DFT results

silver lanthanum tungstate (LaAgW2O8) (C2/m); r2SCAN meta-GGA (remark: has imaginary modes; without LO-TO splitting); top zone-centre optical mode: 936 cm⁻¹
C2H3ClCuN (Pnma); r²SCAN+rVV10 (remark: has imaginary modes; without LO-TO splitting); top zone-centre optical mode: 3123 cm⁻¹
SbSc2Se (P-6m2); PET-MAD-S 1.6 (machine-learned potential) (remark: without LO-TO splitting); top zone-centre optical mode: 271 cm⁻¹
MgSe4Y2 (R-3m); r²SCAN+D3(BJ) (remark: without LO-TO splitting); top zone-centre optical mode: 275 cm⁻¹
CuNb2Sb3 (P-4m2); DFT (PBEsol) (remark: without LO-TO splitting); top zone-centre optical mode: 228 cm⁻¹
Br8K6Sn (R-3); r²SCAN+rVV10 (remark: without LO-TO splitting); top zone-centre optical mode: 140 cm⁻¹
D022 niobium trialuminide, biaxial ε_∥ = -1.6%, (110) plane; DFT (PBEsol) (remark: without LO-TO splitting); top zone-centre optical mode: 389 cm⁻¹
In4N2PSb (P3m1); HSE06 hybrid DFT (remark: without LO-TO splitting); top zone-centre optical mode: 514 cm⁻¹
O5SeTa (P1); r2SCAN meta-GGA (remark: without LO-TO splitting); top zone-centre optical mode: 999 cm⁻¹
Ta3CuZn2 (P4/mmm); r2SCAN meta-GGA (remark: without LO-TO splitting); top zone-centre optical mode: 232 cm⁻¹
AgTeO (P1), -2% biaxial strain in the (001) plane; r2SCAN meta-GGA (remark: without LO-TO splitting); top zone-centre optical mode: 666 cm⁻¹
AsNbP2Ta2 (Amm2), uniaxial strain ∥ [001]: -3%; r2SCAN meta-GGA (remark: without LO-TO splitting); top zone-centre optical mode: 383 cm⁻¹
KScSiSe2S2 (P21); MACE-MPA-0 (machine-learned potential) (remark: without LO-TO splitting); top zone-centre optical mode: 516 cm⁻¹
krypton (Kr) (P63/mmc); SevenNet-0+D3(BJ) (machine-learned potential) (remark: without LO-TO splitting); top zone-centre optical mode: 45 cm⁻¹
AlGeNi5 (P4/mmm); DFT (PBEsol) (remark: without LO-TO splitting); top zone-centre optical mode: 386 cm⁻¹
Lu2Sn2O7 (Fd-3m); r2SCAN meta-GGA (remark: without LO-TO splitting); top zone-centre optical mode: 764 cm⁻¹
SrGeF6 (R-3m); HSE06 hybrid DFT (remark: without LO-TO splitting); top zone-centre optical mode: 642 cm⁻¹
ordered Hf0.5Zr0.5S1.5Se0.5 (Pm), uniaxial strain ∥ [001]: -1%; HSE06+D3 (remark: without LO-TO splitting); top zone-centre optical mode: 328 cm⁻¹
ordered In0.75Ga0.25As0.25Sb0.75 (R3m); MACE-MPA-0 (machine-learned potential) (remark: without LO-TO splitting); top zone-centre optical mode: 197 cm⁻¹
In3Ga4AlSb8 (Pm); PET-OMAD-S (machine-learned potential) (remark: without LO-TO splitting); top zone-centre optical mode: 307 cm⁻¹
As2PdPtSr2 (Pc); HSE06 hybrid DFT (remark: without LO-TO splitting); top zone-centre optical mode: 218 cm⁻¹
SSe5TiZr2 (Cm); r²SCAN+D3(BJ) (remark: without LO-TO splitting); top zone-centre optical mode: 317 cm⁻¹
AsTiV (P4/nmm); MACE-MPA-0 (machine-learned potential) (remark: without LO-TO splitting); top zone-centre optical mode: 206 cm⁻¹
AlMg2Pt (P63/mmc); DFT (PBEsol) (remark: without LO-TO splitting); top zone-centre optical mode: 343 cm⁻¹